DFT results

AuSiAs (C2, monoclinic), mobile holes (h⁺)
functional: r2SCAN with spin–orbit coupling
remark: The undoped crystal's own electrons and holes change the coefficient by 10 μV/K or more up to 10¹⁸ per cm³ at 600 K and up to 10¹⁹ at 900 K, and the second set's often at heavier doping and lower temperature too. Those values hang on the gap, and on giving electrons and holes the same relaxation time. r2SCAN usually makes a gap too narrow. HSE06 gives these bands a gap of 0.78 eV
absolute Seebeck coefficient S(T = 300 K) at doping level N = 1e+18 cm⁻³: 456 μV K⁻¹
absolute Seebeck coefficient S(T = 300 K) at doping level N = 1e+19 cm⁻³: 269 μV K⁻¹
absolute Seebeck coefficient S(T = 300 K) at doping level N = 1e+20 cm⁻³: 130 μV K⁻¹
absolute Seebeck coefficient S(T = 300 K) at doping level N = 1e+21 cm⁻³: 47 μV K⁻¹